First-principles data

double perovskite Ba2ZnUO6 by r2SCAN shifted to the HSE06 gap + SOC => direct absorption onset at α = 10 μm⁻¹ 4.92 eV, direct contribution to the absorption coefficient at 589 nm 0.00 per μm, ideal solar cell efficiency for a 0.5 μm thick absorber with direct absorption only 0.5 %
CaNiRuP2 (I-4m2) by r2SCAN => E_form -0.9 eV per atom
L10 NiCu (P4/mmm), dilute Al impurity by r2SCAN (remark: it replaces Cu; with a chemical potential of 0.0 eV for the replaced atom) => E_sol relative to the pure solute element -1.76 eV
MgTi4InC2 (P-6m2) by r2SCAN => bare conduction-electron plasma energy E_p 3.60 eV, lowest bare plasma energy over all polarisations 1.55 eV, lowest plasmon excitation energy 13.36 eV, absorptance averaged over the solar spectrum in the opaque limit 48 %, visible transmittance T_vis at a film thickness of 10 nm 27 %, spectral width of the indefinite-permittivity range 0.00 eV